Within r²SCAN, Sc3AlO6 (No. 148) is found to have a net moment per formula unit of 0.00 μB.

Within r²SCAN, YSc2Hf6Al3 (P4/mmm) is found to have a magnetic moment of 0.00 μB per formula unit.

Within r2SCAN+U+rVV10, TiCl3 (No. 15) is found to have a total spin moment per formula unit of 0.00 μB.

GdFe5Si3 (No. 123) was studied in r2SCAN+rVV10, where its net magnetic moment equals 4.36 μB per formula unit.

Ba3Y2O6 (No. 64) was studied in PBEsol, where its magnetic moment equals 0.00 μB per formula unit.

Within PBEsol, PtNi3O6 (No. 146) is found to have a total magnetic moment of 0.00 μB/formula unit.

Within WC, Co3Ni3Cu2 (No. 25) (remark: another spin order may be lower) is found to have a magnetic moment per formula unit of 6.54 μB.

Within HSE06, alpha-Sr3(PO4)2 (No. 166) is found to have a total spin moment of 0.00 μB per formula unit.

RbCrO2 (No. 122) was studied in r2SCAN+U, where its total magnetic moment per formula unit equals 3.0 μB.

NaHoSe2 (No. 166) was studied in r2SCAN+rVV10 (remark: 4f moments left out), where its total spin moment equals 0.00 μB per formula unit.

WCo2 (No. 227) was studied in WC (remark: doubtful: the smearing may have much effect on the result), where its magnetic moment per formula unit equals 0.00 μB.

Within r²SCAN, Y7Cu3 (P63mc) is found to have a total spin moment per formula unit of 2.30 μB.

Within r²SCAN, KNa2PO4 (No. 121) is found to have a total magnetic moment of 0.00 μB/formula unit.

La7Cu (P-6m2) was studied in r²SCAN (remark: the magnetic order is undecided), where its total magnetic moment per formula unit equals 1.06 μB.

Within r2SCAN+rVV10, NaSbO2 (No. 15) is found to have a net moment of 0.00 μB/formula unit.

Y3AsN4 (No. 160) was studied in r²SCAN, where its total magnetic moment equals 0.00 μB/formula unit.

FeRu (No. 221) was studied in r²SCAN, where its total magnetic moment per formula unit equals 0.00 μ_B.

Within r2SCAN+rVV10, RuFeIrSi (F-43m) is found to have a magnetic moment of 4.54 μB/formula unit.

ZrCo2P2 (No. 139) was studied in PBEsol+SOC (remark: other calculations of this phase find no net moment), where its magnetic moment per formula unit equals 1.01 μB.

Within PBEsol, Hf3V3BeGe2 (No. 189) is found to have a total spin moment per formula unit of 0.00 μB.

Mn2RuZnN (No. 123) was studied in r²SCAN, where its magnetic moment per formula unit equals 0.00 μB.

Within r2SCAN+rVV10, BiI3-type VBr3 is found to have a magnetic moment per formula unit of 0.00 μB.

MnFe2Pb3 (Cmmm) was studied in LDA (remark: another spin order may be lower), where its magnetic moment equals 5.24 μB per formula unit.

NaLuPt6Ag2B2 (Amm2) was studied in r²SCAN, where its total magnetic moment equals 0.00 μB per formula unit.